Computed values

crystal	symmetry	system	functional	remark	result
polar orthorhombic hafnium oxide	Pca2_1, orthorhombic	Ar hopping between interstitial positions, q=0	DFT (r2SCAN)	-	migration barrier Em in the [1 0 0] direction 1.58 eV; upper limit on E_mig for (0 1 0) in-plane diffusion 2.32 eV; 3D migration energy Em (upper bound) 3.01 eV
ZrO2	P21/c	H migration by the interstitial mechanism, monoclinic, charge -1	hybrid DFT (HSE06)	-	(1 0 0) in-plane migration barrier 1.50 eV
θ-alumina	-	Au hopping between interstitial positions, q=+1	DFT (r2SCAN)	this method missed its lab check	activation energy for migration along [0 1 0] 0.40 eV
AlN	-	C migration by the interstitial mechanism, wurtzite, charge +2	CCSD(T) embedded in RPA+	this method missed its lab check	activation energy for migration in the (0 0 1) plane 1.43 eV
bixbyite indium oxide	-	Mo hopping between interstitial positions, q=+6	DFT (r2SCAN)	r2SCAN's barrier changed by -0.56 eV from the smaller supercell to the larger, so it may not be converged in the cell's size; In r2SCAN another form that isn't compact lies up to 0.7 eV below the one that the barrier counts from; The lowest form's or the saddle's largest moves, in the smaller cell and then in HSE06, add up to over 0.8 Å, so HSE06's value is less sure; this method missed its lab check	Em (3D) 2.40 eV
Si	Fd-3m	S migration by the vacancy mechanism, diamond-cubic, on Si's site, paired with a vacancy of Si, charge 0	DFT (r2SCAN)	By r2SCAN's final energies the form with 2 unpaired electrons is 0.03 eV lower, but its own barrier failed a test; By HSE06's final energies the form with 2 unpaired electrons is 0.12 eV lower, but its own barrier failed a test	Em (3D) 2.07 eV; highest TS energy among impurity hops 1.59 eV
orthorhombic yttrium fluoride	-	Y diffusion via vacancies, q=-3	RPA+ on HSE06's orbitals	In 64 sites r2SCAN's value is 2.99 eV, so it may not be converged with the cell's size; r2SCAN's value in the smaller cell, where this and the later corrections are taken, differs from the larger cell's by 0.21 eV; not checked against measurements	migration energy for a single jump over the second-shortest distance (3.85 Å) 2.86 eV
4H-silicon carbide	P6_3mc, hexagonal	Mo hopping between interstitial positions, q=0	hybrid DFT (HSE06)	The lowest form's or the saddle's largest moves, in the smaller cell and then in HSE06, add up to over 0.8 Å, so HSE06's value is less sure; If the spin changes on the way, to 2 unpaired electrons, the barrier in r2SCAN could be as low as 3.34 eV	(0 0 1) in-plane migration barrier 3.71 eV
Ba5Si8O21	C2/c, monoclinic	Ba diffusion via vacancies, ion charge: 2, path: the easiest	HSE06 on a learned potential's paths	-	migration barrier Em 1.38 eV
hexagonal lanthanum oxide	P-3m1, trigonal	Ru hopping between interstitial positions, q=+2	hybrid DFT (HSE06)	If the spin changes on the way, to 2 unpaired electrons, the barrier in r2SCAN could be as low as 2.71 eV; If the spin changes on the way, to 2 unpaired electrons, the barrier in HSE06 could be as low as 2.69 eV	(0 0 1) in-plane migration barrier 3.24 eV
rutile titanium dioxide	-	Fe hopping between interstitial positions, q=+3, unpaired electrons: 3	RPA+ on HSE06's orbitals	The test that the top is a first-order saddle didn't settle; If the spin changes on the way, to 5 unpaired electrons, the barrier in r2SCAN could be as low as 0.20 eV; In HSE06 the form with 5 unpaired electrons is 0.30 eV lower, and its own barrier is 0.24 eV; this method missed its lab check	activation energy for migration along [0 0 1] 0.69 eV
ZnS	-	As migration by the interstitial mechanism, zinc-blende, charge -1	RPA+ on HSE06's orbitals	this method missed its lab check	Em (3D) 0.49 eV